Calculated properties

HSE06 predicts that a random alloy of AgInTe1.25S0.75 [I-42d] has a theoretical SOC-corrected band gap of 0.87 eV, a theoretical band gap bowing parameter of 0.85 eV and a band gap bowing with SOC of 0.77 eV.
r2SCAN+rVV10 with HSE06 band edges gives P21/m HfS3(001) on P-3m1 ThCu2P2(0001) a band offset VBM(HfS3) − VBM(ThCu2P2) of -0.84 eV and a band offset CBM(HfS3) − CBM(ThCu2P2) of 0.75 eV.
r2SCAN+U+rVV10 shifted to the HSE06 gap predicts that monoclinic ordered TiI1.5Br1.5 [Pm] has a theoretical absorption edge offset above Eg of 0.06 eV, a lowest photon energy with direct absorption coefficient α_dir ≥ 10 μm⁻¹ of 2.93 eV, a direct absorption coefficient at 589 nm of 0.00 per μm and a theoretical maximum power conversion efficiency of a 0.5 μm thick solar cell from direct absorption of 14.2 %.
r2SCAN predicts that defect chalcopyrite zinc aluminum selenide has a Kurtz–Perry effective second-harmonic generation coefficient dKP of 12.4 pm/V, a maximum SHG coefficient d for parallel pump and harmonic polarizations of 17.0 pm/V and a Miller coefficient of 0.125 pm/V.
r2SCAN predicts that rhombohedral BaSiF6 (barium silicofluoride) [R-3m] (remark: has imaginary modes) has a lowest phonon frequency ω_min (imaginary shown as negative) of -24 cm⁻¹, a maximum phonon frequency of 823 cm⁻¹ and a zone-center wavenumber νLO of the highest longitudinal mode of 823 cm⁻¹.
HSEsol gives Sc3GaAlN5 [R3m] (-1.5% uniaxial strain along [0001]) a theoretical lowest direct band-gap energy E_dir of 3.677 eV.
HSE06 gives CdHg2Zn2Te5 [R3m] a V/N of 32.8 A^3/atom.
r2SCAN gives cubic K6O9S2 [Fm-3m] an average volume of potassium atoms by Bader partitioning of 21.2 Å^3, an average volume of sulfur atoms by Bader partitioning of 3.7 Å^3 and an average volume of oxygen atoms by Bader partitioning of 18.8 Å^3.
r2SCAN shifted to the HSE06 gap predicts that monoclinic Nb2O12Sr6Zn [C2/m] has a n(0) of 1.98, an ε∞ of 3.91, an index of refraction at 589 nm of 2.02, a long-wavelength birefringence of 0.014, a birefringence at 589 nm of 0.016 and an Abbe value of 31.
r2SCAN+U gives trigonal FeO6Rh2 [P-31m] an electron occupation of the 3d subshell per iron atom of 5.6, a band center ε_3d − EF of occupied Fe states of -6.66 eV, an electron occupation of the 4d subshell per rhodium atom of 6.9, a band center ε_4d − EF of occupied Rh states of -3.81 eV, an electron occupation of the 2p subshell per oxygen atom of 4.8 and a band center ε_2p − EF of occupied O states of -3.96 eV.
HSE06 + spin-orbit coupling gives hole carriers in cubic antiperovskite Ca3NP a Seebeck coefficient α for a doping density of 1e+18/cm³ at 600 K of 559 μV/K, a Seebeck coefficient α for a doping density of 1e+19/cm³ at 600 K of 363 μV/K, a Seebeck coefficient α for a doping density of 1e+20/cm³ at 600 K of 180 μV/K and a Seebeck coefficient α for a doping density of 1e+21/cm³ at 600 K of 59 μV/K.
PBEsol gives MgS [P3m1] a theoretical lowest direct band-gap energy E_dir of 3.310 eV.
PBEsol predicts that tetragonal HfNi2Si3 [P-4m2] has a bulk modulus B0 of 155 GPa.
HSE06 + spin-orbit coupling gives orthorhombic BaSeTe [Imm2] an intrinsic electrical conductivity in the a direction divided by the relaxation time at room temperature of 56 ×10¹⁸ per Ω m s, an intrinsic electrical conductivity in the a direction divided by the relaxation time at 600 K of 55 ×10¹⁸ per Ω m s, an intrinsic electrical conductivity in the a direction divided by the relaxation time at 900 K of 54 ×10¹⁸ per Ω m s, a b-axis electrical conductivity per relaxation time σ/τ of the undoped material at room temperature of 670 ×10¹⁸ per Ω m s, a b-axis electrical conductivity per relaxation time σ/τ of the undoped material at 600 K of 650 ×10¹⁸ per Ω m s and a b-axis electrical conductivity per relaxation time σ/τ of the undoped material at 900 K of 640 ×10¹⁸ per Ω m s.
r2SCAN+rVV10 predicts that tetragonal FMgPSr [P4/nmm] has a magnetization M of 0.00 μ_B/atom.
r2SCAN gives Ca2HfS4 [Cmmm] (at 600 K) an ω at 50% κph accumulation (100 nm grains) of 82 cm⁻¹ and an ω at 90% κph accumulation (100 nm grains) of 191 cm⁻¹.
PBEsol predicts that CdIn2SiO6 [R-3] has a lowest Γ-point phonon frequency excluding acoustic modes (imaginary reported as negative) of 96.29 cm⁻¹, a mean electronic dielectric constant ε∞ of 4.839, a lattice thermal conductivity (κxx + κyy + κzz)/3 at room temperature of 5.779 W/m·K, a basal-plane (⊥ c) lattice thermal conductivity at room temperature of 5.522 W/m·K, a lattice thermal conductivity in the c direction at room temperature of 6.292 W/m·K and an average lattice thermal conductivity of the isotopically pure crystal at room temperature of 5.802 W/m·K.
r2SCAN+rVV10 predicts that monoclinic CuInMg2Se4 [Cm] has an average volume of copper atoms by Bader partitioning of 15.9 Å^3, an average volume of magnesium atoms by Bader partitioning of 6.7 Å^3, an average volume of indium atoms by Bader partitioning of 21.0 Å^3 and an average volume of selenium atoms by Bader partitioning of 37.7 Å^3.
r2SCAN gives monoclinic Au8GeSn2 [C2/m] an ε′(633 nm) of -19 and an ε″(633 nm) of 17.
r2SCAN gives orthorhombic AgAsSe [Pnma] a mass per unit volume of 5.66 g/cc, a decomposition energy ΔEd (compound minus competing phases) of 31 meV atom⁻¹, an atomisation energy per atom of 2.84 eV/atom and a density of states at the Fermi energy of 0.07 per eV per atom.
r2SCAN+rVV10 predicts that monoclinic Cl6PuTl3 [P21/c] has a ΔE_hull of 50 meV atom⁻¹, an atomisation energy per atom of 3.58 eV/atom, a mass per unit volume of 5.68 g/cc and a ΔHf (incl. SOC) of -1.650 eV/atom.
r2SCAN with HSE06 band edges gives a Mg_Ga center in monoclinic GaO5SrTa [C2/c] (in the growth that favours it most) a defect formation energy of the +2 charge state for EF at the valence band edge of 0.52 eV, a defect formation energy of the 0 charge state for EF at the valence band edge of 2.03 eV and a defect formation energy of the -1 charge state for EF at the valence band edge of 3.17 eV.
TM gives monoclinic O8Ti2VW [P2/m] a DOS within ~0.4 eV of EF of 0.379 states/eV per atom, a spin polarisation near the Fermi level of 26.57 % and a highest spin magnetic moment among all atomic sites of 1.633 μB.
r2SCAN+rVV10 predicts that P63mc CdSe (10-10)/R-3m SrNiF6 (10-10) has an interface separation energy of 0.48 J/m2, a shortest film–substrate distance of 2.34 Å and an interfacial dipole shift of -1.50 eV.